Simulation summary

gallium antimonide (GaSb), complex of a zinc substitutional on gallium and a zinc substitutional on gallium; HSE06; total magnetic moment in charge state -2 0 μB
monoclinic zirconium oxide [P21/c, no. 14], complex of fluorine at an interstitial site and a gallium substitutional on zirconium; HSE06; total magnetic moment in charge state 0 0 μB; total magnetic moment in charge state -2 0 μB
molybdenite (molybdenum(IV) sulfide) [P63/mmc, no. 194], complex of a missing molybdenum atom and a niobium substitutional on molybdenum; HSE06; total magnetic moment in charge state -2 1 μB
ordered Hf0.5Zr0.5O2 [Pc, no. 7], complex of a tungsten substitutional on hafnium and a lanthanum substitutional on zirconium, an ordered alloy; HSE06; total magnetic moment in charge state +2 1 μB; total magnetic moment in charge state +1 0 μB; total magnetic moment in charge state 0 1 μB; total magnetic moment in charge state -1 2 μB; total magnetic moment in charge state -2 3 μB; total magnetic moment in charge state -3 2 μB
cubic boron nitride, oxygen substitutional on nitrogen; HSE06; total magnetic moment in charge state +1 0 μB; total magnetic moment in charge state -1 0 μB
gallium(III) nitride (GaN), complex of a missing nitrogen atom and an arsenic substitutional on nitrogen; HSE06; total magnetic moment in charge state +3 0 μB; total magnetic moment in charge state +1 0 μB; total magnetic moment in charge state 0 1 μB; total magnetic moment in charge state -1 0 μB
baddeleyite-type hafnium dioxide, carbon substitutional on oxygen; HSE06 (remark: the host may rearrange around C_O(+6); C_O(+6) may not be converged); total magnetic moment in charge state +6 0 μB
silicon (Si), complex of a substitutional selenium impurity and a substitutional sulfur impurity; HSE06; total magnetic moment in charge state +2 0 μB; total magnetic moment in charge state +1 1 μB; total magnetic moment in charge state 0 0 μB
4H-silicon carbide, complex of hydrogen at an interstitial site and a chlorine substitutional on carbon; HSE06 (remark: Cl_C–H_i(+4) may not be converged); total magnetic moment in charge state +4 0 μB
bixbyite indium sesquioxide, complex of fluorine at an interstitial site and a gallium substitutional on indium; HSE06 (remark: Ga_In–F_i can rearrange into a lower defect); total magnetic moment in charge state 0 1 μB; total magnetic moment in charge state -1 0 μB
InGaZnO4 [P2/m], N on O's site next to a vacancy of Zn, an ordered alloy; HSE06 (remark: N_O–v_Zn(+2) can rearrange into a lower defect; the host may rearrange around N_O–v_Zn(+2); N_O–v_Zn can rearrange into a lower defect); total magnetic moment in charge state +2 1 μB
beta-silicon nitride, complex of a titanium substitutional on silicon and a germanium substitutional on silicon; HSE06 (remark: Ge_Si–Ti_Si(-3) has rearranged away from the named sites; some electrons of Ge_Si–Ti_Si(-3) may be the host's own); total magnetic moment in charge state -3 1 μB
zinc-blende SiGe [F-43m], P on Si's site next to interstitial O, an ordered alloy; HSE06 (remark: P_Si–O_i(+1) can rearrange into a lower defect); total magnetic moment in charge state +1 0 μB
aluminum arsenide (AlAs), complex of hydrogen at an interstitial site and a missing aluminum atom; HSE06 (remark: v_Al–H_i can rearrange into a lower defect); total magnetic moment in charge state +1 1 μB; total magnetic moment in charge state -1 1 μB; total magnetic moment in charge state -2 0 μB
β-gallia, complex of a calcium substitutional on gallium and a carbon substitutional on oxygen; HSE06 (remark: the host may rearrange around C_O–Ca_Ga(+3); C_O–Ca_Ga(+3) may not be converged); total magnetic moment in charge state +3 0 μB
low quartz (silicon dioxide), complex of a carbon substitutional on oxygen and a carbon substitutional on oxygen; HSE06 (remark: C_O–C_O(-4) may not be converged); total magnetic moment in charge state -4 0 μB
zinc(II) oxide (ZnO), complex of a missing oxygen atom and a silver substitutional on zinc; HSE06; total magnetic moment in charge state +2 1 μB; total magnetic moment in charge state +1 0 μB; total magnetic moment in charge state -1 0 μB
hexagonal lanthanum(III) oxide, carbon substitutional on lanthanum; HSE06 (remark: a lower state of C_La(+2) may be missing; C_La can rearrange into a lower defect); total magnetic moment in charge state +2 1 μB
rutile stannic oxide, complex of an antimony substitutional on tin and a fluorine substitutional on oxygen; HSE06; total magnetic moment in charge state +2 0 μB
C-type scandium(III) oxide, complex of hydrogen at an interstitial site and a magnesium substitutional on scandium; HSE06; total magnetic moment in charge state +1 1 μB; total magnetic moment in charge state 0 0 μB; total magnetic moment in charge state -2 0 μB
indium(III) phosphide (InP), complex of a cadmium substitutional on indium and a carbon substitutional on phosphorus; HSE06 (remark: C_P–Cd_In(+2) can rearrange into a lower defect; the host may rearrange around C_P–Cd_In(+2); C_P–Cd_In can rearrange into a lower defect); total magnetic moment in charge state +2 0 μB
zinc(II) selenide (ZnSe), complex of a missing selenium atom and a missing selenium atom; HSE06; total magnetic moment in charge state +4 0 μB; total magnetic moment in charge state +2 0 μB; total magnetic moment in charge state 0 0 μB
C [Fd-3m], B on C's site next to O on C's site; HSE06 (remark: another spin is within 0.1 eV); total magnetic moment in charge state -1 0 μB
2H-WS2 [P63/mmc], Cl on S's site next to interstitial H; HSE06; total magnetic moment in charge state +2 0 μB; total magnetic moment in charge state 0 0 μB; total magnetic moment in charge state -1 1 μB